When Cr₂Y₂C₃ (space group #12) (ε_biax = -2% in the (001) plane) is calculated with r2SCAN, the density of states N(E) averaged over approximately E_F ± 0.2 eV is 0.581 states/eV per atom, the E_strain is 9.435 meV per atom and the mean biaxial stress (tension positive) is -5.828 GPa.
We ran r2SCAN on Ti2Al (space group P-62m) and found that its density of states N(E) averaged over approximately E_F ± 0.2 eV is 0.583 states/eV per atom, its polarization-averaged intraband plasma energy is 2.584 eV, its ω_p (basal plane) is 2.665 eV, its Drude ħω_p (c-axis component) is 2.415 eV, its direction-averaged ρλ is 22.05 10⁻¹⁶ Ω m² and its bulk resistivity × MFP, basal plane is 23.64 10⁻¹⁶ Ω m².
We ran PBEsol on CoRuMoNb (space group #216) (uniaxial [111] strain of +2.4%, laterally clamped) and found that its density of states N(E) averaged over approximately E_F ± 0.2 eV is 1.712 states/eV per atom, its Fermi velocity averaged over the Fermi surface is 1.790 10⁵ m/s, its degree of spin polarisation around E_F is -25.82 %, its largest on-site spin moment is 0.860 μ_B, its magnetocrystalline anisotropy energy (positive for an easy axis) is -0.005 meV per atom and its volumetric magnetocrystalline anisotropy K_mc (positive for easy axis, negative for easy plane) is -0.060 MJ/m³.
When HfFeMnSi₂ (space group #119) is calculated with LDA, the density of states N(E) averaged over approximately E_F ± 0.2 eV is 0.741 states/eV per atom, the degree of spin polarisation around E_F is -39.91 %, the Hill shear modulus is 76.23 GPa, the Young's modulus (Voigt–Reuss–Hill average) is 203.4 GPa, the second-order elastic constant C11 is 281.1 GPa and the second-order elastic constant C12 is 170.7 GPa.
We ran PBEsol on LuZnAl (space group Imma) (on the lattice of LaZnAl) (remark: doubtful: the average over energy may be far from the value at the Fermi level itself, and can even change the other way) and found that its density of states N(E) averaged over approximately E_F ± 0.2 eV is 0.697 states/eV per atom.
When Mn₂MoSi (space group #225) is calculated with mBEEF, the density of states N(E) averaged over approximately E_F ± 0.2 eV is 0.449 states/eV per atom and the Fermi velocity averaged over the Fermi surface is 2.122 10⁵ m/s.
We ran r2SCAN on the (110) surface plane of Heusler AlNi₂V (thickness t = 6.1 Å) and found that its density of states N(E) averaged over approximately E_F ± 0.2 eV is 1.067 states/eV per atom.
When GaZn₂Hf₃ (space group #123) is calculated with PBEsol, the density of states N(E) averaged over approximately E_F ± 0.2 eV is 0.690 states/eV per atom, the polarization-averaged intraband plasma energy is 4.173 eV, the ω_p (basal plane) is 4.590 eV, the Drude ħω_p (c-axis component) is 3.178 eV, the direction-averaged ρλ is 12.54 10⁻¹⁶ Ω m² and the bulk resistivity × MFP, basal plane is 10.09 10⁻¹⁶ Ω m².
When beta1-Cu3Al (space group Fm-3m) (-1% uniaxial strain along [001]) is calculated with r2SCAN, the density of states N(E) averaged over approximately E_F ± 0.2 eV is 0.255 states/eV per atom and the Fermi velocity averaged over the Fermi surface is 12.23 10⁵ m/s.
We ran PBEsol on Ni₇W (space group #187) (uniaxially strained by +1.5% along [1-100]) and found that its density of states N(E) averaged over approximately E_F ± 0.2 eV is 0.992 states/eV per atom, its E_strain is 2.073 meV per atom and its σ (uniaxial, tension positive) is 4.143 GPa.
We ran HSE06 on PtHf₂Ge (space group #11) (ε_biax = +1.5% in the (001) plane) and found that its density of states N(E) averaged over approximately E_F ± 0.2 eV is 0.460 states/eV per atom, its E_strain is 6.696 meV per atom and its mean biaxial stress (tension positive) is 3.561 GPa.
When SnNiCa (space group #129) is calculated with PBEsol, the density of states N(E) averaged over approximately E_F ± 0.2 eV is 0.724 states/eV per atom.